Calculated properties

Within PBEsol, CaNiRuGe2 (space group I-4m2) is found to have an in-plane ρ0 × λ (⊥ c) of 18.95 10⁻¹⁶ Ω m², a c-axis resistivity–mean free path product of 14.03 10⁻¹⁶ Ω m², a Hill-averaged Poisson ratio of 0.266, an aggregate compressional wave velocity VP of 5.318 km/s, a transverse sound velocity vt of the polycrystalline aggregate of 3.005 km/s and a Debye temperature from elastic constants of 388.5 K. Within r2SCAN, LuLaSbTe (space group R3m, #160) is found to have an in-plane ρ0 × λ (⊥ c) of 21.68 10⁻¹⁶ Ω m² and a c-axis resistivity–mean free path product of 19.22 10⁻¹⁶ Ω m². Within PBEsol, ScRu3B2 (space group P6/mmm) is found to have an in-plane ρ0 × λ (⊥ c) of 13.14 10⁻¹⁶ Ω m², a c-axis resistivity–mean free path product of 8.209 10⁻¹⁶ Ω m², a Hill-averaged Poisson ratio of 0.302, an aggregate compressional wave velocity VP of 6.993 km/s, a transverse sound velocity vt of the polycrystalline aggregate of 3.723 km/s and a Debye temperature from elastic constants of 535.4 K. Within r2SCAN, AuAg2Sn (space group I-4m2) is found to have an in-plane ρ0 × λ (⊥ c) of 14.16 10⁻¹⁶ Ω m² and a c-axis resistivity–mean free path product of 17.63 10⁻¹⁶ Ω m².